First-principles data

Sc<sub>3</sub>CoP<sub>2</sub> (Pnma, #62) / r2SCAN (remark: metallic, and in good metals electrons carry most of the heat) / bulk-to-shear modulus ratio: 1.59 / speed of longitudinal sound waves: 7.09 km s⁻¹ / S-wave velocity V<sub>S</sub>: 4.15 km s⁻¹ / Debye sound velocity v<sub>D</sub>: 4.60 km s⁻¹ / Debye temperature: 536 K / κ<sub>L</sub>,min: 1.3 W m-1 K-1
MgRu<sub>5</sub>Al<sub>6</sub> (Immm, #71) / r2SCAN (remark: metallic, and in good metals electrons carry most of the heat) / bulk-to-shear modulus ratio: 1.67 / speed of longitudinal sound waves: 6.92 km s⁻¹ / S-wave velocity V<sub>S</sub>: 3.99 km s⁻¹ / Debye sound velocity v<sub>D</sub>: 4.43 km s⁻¹ / Debye temperature: 551 K / κ<sub>L</sub>,min: 1.4 W m-1 K-1
Ir<sub>2</sub>Cd<sub>3</sub>H<sub>12</sub> (P1, #1) / r2SCAN / bulk-to-shear modulus ratio: 2.38 / speed of longitudinal sound waves: 2.82 km s⁻¹ / S-wave velocity V<sub>S</sub>: 1.46 km s⁻¹ / Debye sound velocity v<sub>D</sub>: 1.64 km s⁻¹ / Debye temperature: 225 K / κ<sub>L</sub>,min: 0.68 W m-1 K-1
rock-salt NaH / r2SCAN / bulk-to-shear modulus ratio: 1.13 / speed of longitudinal sound waves: 6.07 km s⁻¹ / S-wave velocity V<sub>S</sub>: 3.87 km s⁻¹ / Debye sound velocity v<sub>D</sub>: 4.25 km s⁻¹ / Debye temperature: 528 K / κ<sub>L</sub>,min: 1.3 W m-1 K-1
Y<sub>3</sub>RuGa<sub>3</sub>Ge<sub>2</sub> (P-62m, #189) / r2SCAN (remark: metallic, and in good metals electrons carry most of the heat) / bulk-to-shear modulus ratio: 1.52 / speed of longitudinal sound waves: 5.09 km s⁻¹ / S-wave velocity V<sub>S</sub>: 3.01 km s⁻¹ / Debye sound velocity v<sub>D</sub>: 3.34 km s⁻¹ / Debye temperature: 368 K / κ<sub>L</sub>,min: 0.85 W m-1 K-1
Y2Ga2Al3 (C2/m) / r2SCAN (remark: metallic, and in good metals electrons carry most of the heat) / bulk-to-shear modulus ratio: 1.48 / speed of longitudinal sound waves: 5.75 km s⁻¹ / S-wave velocity V<sub>S</sub>: 3.42 km s⁻¹ / Debye sound velocity v<sub>D</sub>: 3.79 km s⁻¹ / Debye temperature: 416 K / κ<sub>L</sub>,min: 0.95 W m-1 K-1
ZnPdPt<sub>2</sub>O<sub>6</sub> (Cmmm, #65) / r2SCAN / bulk-to-shear modulus ratio: 3.60 / speed of longitudinal sound waves: 5.50 km s⁻¹ / S-wave velocity V<sub>S</sub>: 2.48 km s⁻¹ / Debye sound velocity v<sub>D</sub>: 2.79 km s⁻¹ / Debye temperature: 372 K / κ<sub>L</sub>,min: 1.2 W m-1 K-1
Ni6GaSb (P4/mmm) / r2SCAN (remark: metallic, and in good metals electrons carry most of the heat) / bulk-to-shear modulus ratio: 2.23 / speed of longitudinal sound waves: 5.72 km s⁻¹ / S-wave velocity V<sub>S</sub>: 3.03 km s⁻¹ / Debye sound velocity v<sub>D</sub>: 3.38 km s⁻¹ / Debye temperature: 443 K / κ<sub>L</sub>,min: 1.3 W m-1 K-1
Y<sub>5</sub>Ir<sub>2</sub>Sb (I4/mcm, #140) / r2SCAN (remark: metallic, and in good metals electrons carry most of the heat) / bulk-to-shear modulus ratio: 2.82 / speed of longitudinal sound waves: 3.62 km s⁻¹ / S-wave velocity V<sub>S</sub>: 1.77 km s⁻¹ / Debye sound velocity v<sub>D</sub>: 1.99 km s⁻¹ / Debye temperature: 202 K / κ<sub>L</sub>,min: 0.46 W m-1 K-1
Sc4MoSi3 (I4/mcm) / r2SCAN (remark: metallic, and in good metals electrons carry most of the heat) / bulk-to-shear modulus ratio: 2.07 / speed of longitudinal sound waves: 6.73 km s⁻¹ / S-wave velocity V<sub>S</sub>: 3.65 km s⁻¹ / Debye sound velocity v<sub>D</sub>: 4.07 km s⁻¹ / Debye temperature: 464 K / κ<sub>L</sub>,min: 1.1 W m-1 K-1
Cs<sub>2</sub>LiRuBr<sub>6</sub> (P-3m1, #164) / r2SCAN+rVV10 / bulk-to-shear modulus ratio: 2.08 / speed of longitudinal sound waves: 2.48 km s⁻¹ / S-wave velocity V<sub>S</sub>: 1.34 km s⁻¹ / Debye sound velocity v<sub>D</sub>: 1.50 km s⁻¹ / Debye temperature: 143 K / κ<sub>L</sub>,min: 0.30 W m-1 K-1
Mn<sub>6</sub>CoNi (P4/mmm, #123) / r2SCAN (remark: metallic, and in good metals electrons carry most of the heat) / bulk-to-shear modulus ratio: 1.41 / speed of longitudinal sound waves: 5.57 km s⁻¹ / S-wave velocity V<sub>S</sub>: 3.37 km s⁻¹ / Debye sound velocity v<sub>D</sub>: 3.72 km s⁻¹ / Debye temperature: 475 K / κ<sub>L</sub>,min: 1.3 W m-1 K-1
BaSr<sub>2</sub>CoF<sub>8</sub> (P2/m, #10) / r2SCAN+U / bulk-to-shear modulus ratio: 2.55 / speed of longitudinal sound waves: 4.86 km s⁻¹ / S-wave velocity V<sub>S</sub>: 2.46 km s⁻¹ / Debye sound velocity v<sub>D</sub>: 2.76 km s⁻¹ / Debye temperature: 329 K / κ<sub>L</sub>,min: 0.87 W m-1 K-1
Ba<sub>3</sub>Au<sub>4</sub>Si<sub>4</sub> (C2/m, #12) / r2SCAN (remark: metallic, and in good metals electrons carry most of the heat) / bulk-to-shear modulus ratio: 2.27 / speed of longitudinal sound waves: 3.59 km s⁻¹ / S-wave velocity V<sub>S</sub>: 1.89 km s⁻¹ / Debye sound velocity v<sub>D</sub>: 2.11 km s⁻¹ / Debye temperature: 217 K / κ<sub>L</sub>,min: 0.49 W m-1 K-1
Co<sub>5</sub>Si (Cmmm, #65) / r2SCAN (remark: metallic, and in good metals electrons carry most of the heat) / bulk-to-shear modulus ratio: 2.44 / speed of longitudinal sound waves: 5.86 km s⁻¹ / S-wave velocity V<sub>S</sub>: 3.02 km s⁻¹ / Debye sound velocity v<sub>D</sub>: 3.38 km s⁻¹ / Debye temperature: 454 K / κ<sub>L</sub>,min: 1.3 W m-1 K-1
SrCuScTe3 (Cmcm) / r2SCAN+rVV10 / bulk-to-shear modulus ratio: 2.10 / speed of longitudinal sound waves: 3.62 km s⁻¹ / S-wave velocity V<sub>S</sub>: 1.95 km s⁻¹ / Debye sound velocity v<sub>D</sub>: 2.18 km s⁻¹ / Debye temperature: 215 K / κ<sub>L</sub>,min: 0.46 W m-1 K-1
Sc<sub>2</sub>PtSn (P2<sub>1</sub>/m, #11) / r2SCAN (remark: metallic, and in good metals electrons carry most of the heat) / bulk-to-shear modulus ratio: 2.10 / speed of longitudinal sound waves: 4.56 km s⁻¹ / S-wave velocity V<sub>S</sub>: 2.46 km s⁻¹ / Debye sound velocity v<sub>D</sub>: 2.75 km s⁻¹ / Debye temperature: 298 K / κ<sub>L</sub>,min: 0.70 W m-1 K-1
HoCu4Cd (F-43m, No. 216) / r2SCAN (remark: metallic, and in good metals electrons carry most of the heat) / bulk-to-shear modulus ratio: 2.12 / speed of longitudinal sound waves: 4.42 km s⁻¹ / S-wave velocity V<sub>S</sub>: 2.38 km s⁻¹ / Debye sound velocity v<sub>D</sub>: 2.65 km s⁻¹ / Debye temperature: 320 K / κ<sub>L</sub>,min: 0.84 W m-1 K-1
GdFe3(BO3)4 (R32) / r2SCAN+U / bulk-to-shear modulus ratio: 3.07 / speed of longitudinal sound waves: 7.49 km s⁻¹ / S-wave velocity V<sub>S</sub>: 3.57 km s⁻¹ / Debye sound velocity v<sub>D</sub>: 4.02 km s⁻¹ / Debye temperature: 554 K / κ<sub>L</sub>,min: 1.7 W m-1 K-1
NiPt<sub>2</sub>Se<sub>6</sub> (C2/m, #12) / r2SCAN+rVV10 / bulk-to-shear modulus ratio: 1.94 / speed of longitudinal sound waves: 2.93 km s⁻¹ / S-wave velocity V<sub>S</sub>: 1.62 km s⁻¹ / Debye sound velocity v<sub>D</sub>: 1.80 km s⁻¹ / Debye temperature: 192 K / κ<sub>L</sub>,min: 0.44 W m-1 K-1
ScInSn (Cmcm, #63) / r2SCAN (remark: metallic, and in good metals electrons carry most of the heat) / bulk-to-shear modulus ratio: 1.63 / speed of longitudinal sound waves: 4.32 km s⁻¹ / S-wave velocity V<sub>S</sub>: 2.51 km s⁻¹ / Debye sound velocity v<sub>D</sub>: 2.78 km s⁻¹ / Debye temperature: 290 K / κ<sub>L</sub>,min: 0.64 W m-1 K-1
(H<sub>6</sub>IO<sub>6</sub>)(HSO<sub>4</sub>) (P-1, #2) / r2SCAN+rVV10 / bulk-to-shear modulus ratio: 1.62 / speed of longitudinal sound waves: 3.13 km s⁻¹ / S-wave velocity V<sub>S</sub>: 1.82 km s⁻¹ / Debye sound velocity v<sub>D</sub>: 2.02 km s⁻¹ / Debye temperature: 281 K / κ<sub>L</sub>,min: 0.82 W m-1 K-1
Zn<sub>3</sub>MoN<sub>4</sub> (Pmn2<sub>1</sub>, #31) / r2SCAN / bulk-to-shear modulus ratio: 2.50 / speed of longitudinal sound waves: 6.42 km s⁻¹ / S-wave velocity V<sub>S</sub>: 3.28 km s⁻¹ / Debye sound velocity v<sub>D</sub>: 3.67 km s⁻¹ / Debye temperature: 476 K / κ<sub>L</sub>,min: 1.4 W m-1 K-1
Sc<sub>2</sub>MnSi<sub>2</sub> (C2/m, #12) / r2SCAN (remark: metallic, and in good metals electrons carry most of the heat) / bulk-to-shear modulus ratio: 1.31 / speed of longitudinal sound waves: 7.23 km s⁻¹ / S-wave velocity V<sub>S</sub>: 4.44 km s⁻¹ / Debye sound velocity v<sub>D</sub>: 4.90 km s⁻¹ / Debye temperature: 566 K / κ<sub>L</sub>,min: 1.3 W m-1 K-1
GdBe<sub>13</sub> (Fm-3c, #226) / r2SCAN (remark: metallic, and in good metals electrons carry most of the heat) / bulk-to-shear modulus ratio: 0.85 / speed of longitudinal sound waves: 9.18 km s⁻¹ / S-wave velocity V<sub>S</sub>: 6.20 km s⁻¹ / Debye sound velocity v<sub>D</sub>: 6.77 km s⁻¹ / Debye temperature: 951 K / κ<sub>L</sub>,min: 2.7 W m-1 K-1
La6Mg23N (Fm-3m) / r2SCAN (remark: metallic, and in good metals electrons carry most of the heat) / bulk-to-shear modulus ratio: 1.59 / speed of longitudinal sound waves: 4.98 km s⁻¹ / S-wave velocity V<sub>S</sub>: 2.91 km s⁻¹ / Debye sound velocity v<sub>D</sub>: 3.23 km s⁻¹ / Debye temperature: 327 K / κ<sub>L</sub>,min: 0.70 W m-1 K-1
MgAg<sub>4</sub>Au (C2/m, #12) / r2SCAN (remark: metallic, and in good metals electrons carry most of the heat) / bulk-to-shear modulus ratio: 3.25 / speed of longitudinal sound waves: 3.70 km s⁻¹ / S-wave velocity V<sub>S</sub>: 1.73 km s⁻¹ / Debye sound velocity v<sub>D</sub>: 1.94 km s⁻¹ / Debye temperature: 223 K / κ<sub>L</sub>,min: 0.59 W m-1 K-1
TaNb<sub>2</sub>Zn (P4mm, #99) / r2SCAN (remark: metallic, and in good metals electrons carry most of the heat) / bulk-to-shear modulus ratio: 3.25 / speed of longitudinal sound waves: 4.74 km s⁻¹ / S-wave velocity V<sub>S</sub>: 2.22 km s⁻¹ / Debye sound velocity v<sub>D</sub>: 2.49 km s⁻¹ / Debye temperature: 289 K / κ<sub>L</sub>,min: 0.77 W m-1 K-1
PdAuTeO<sub>6</sub> (C2/c, #15) / r2SCAN / bulk-to-shear modulus ratio: 2.66 / speed of longitudinal sound waves: 4.80 km s⁻¹ / S-wave velocity V<sub>S</sub>: 2.40 km s⁻¹ / Debye sound velocity v<sub>D</sub>: 2.69 km s⁻¹ / Debye temperature: 345 K / κ<sub>L</sub>,min: 0.99 W m-1 K-1
C24H24N4O4Si (P-1) / r2SCAN+rVV10 / bulk-to-shear modulus ratio: 2.36 / speed of longitudinal sound waves: 3.72 km s⁻¹ / S-wave velocity V<sub>S</sub>: 1.93 km s⁻¹ / Debye sound velocity v<sub>D</sub>: 2.16 km s⁻¹ / Debye temperature: 305 K / κ<sub>L</sub>,min: 0.95 W m-1 K-1
MgPtBi (F-43m, #216) / r2SCAN (remark: metallic, and in good metals electrons carry most of the heat) / bulk-to-shear modulus ratio: 2.80 / speed of longitudinal sound waves: 3.59 km s⁻¹ / S-wave velocity V<sub>S</sub>: 1.77 km s⁻¹ / Debye sound velocity v<sub>D</sub>: 1.99 km s⁻¹ / Debye temperature: 209 K / κ<sub>L</sub>,min: 0.50 W m-1 K-1
Sc<sub>2</sub>Ga<sub>3</sub>Al<sub>3</sub> (Pmmm, #47) / r2SCAN (remark: metallic, and in good metals electrons carry most of the heat) / bulk-to-shear modulus ratio: 1.35 / speed of longitudinal sound waves: 6.16 km s⁻¹ / S-wave velocity V<sub>S</sub>: 3.76 km s⁻¹ / Debye sound velocity v<sub>D</sub>: 4.16 km s⁻¹ / Debye temperature: 483 K / κ<sub>L</sub>,min: 1.2 W m-1 K-1